First-principles data

Hf2ZrPtAu2Al3(011) surface [Amm2, no. 38], Au termination above Zr / r2SCAN / work function φ 4.33 eV
VO(201) surface [C2/m, no. 12] / r2SCAN / work function φ 3.48 eV
CaPdPb(11-21) surface [P-62m, no. 189], half a layer of Pd termination above Pb / r2SCAN / work function φ 3.77 eV
Mn3IrAl [P212121], (100) surface / r2SCAN / work function φ 4.06 eV
Mn4FeGe3(0001) surface [P-31m, no. 162] / r2SCAN / work function φ 4.14 eV
Ta2BeB2(201) surface [P4/mbm, no. 127] / r2SCAN / work function φ 4.80 eV
Nb5Si3 [I4/mcm], (101) surface, ending in Si over Nb / r2SCAN / work function φ 4.30 eV
SrCu2GeSi [I4mm], (101) surface, ending in half a plane of Sr over Cu and Ge / r2SCAN / work function φ 2.41 eV